Computed values

[WC] Nb3Ru (Fm-3m): unit cell volume (Z = 4) = 260.7 Å³, volume per atom = 16.30 Å³
[optB86b-vdW] Mg2Y3Sn (P-3m1): volume of the unit cell = 156.5 Å³, number of atoms in the cell = 6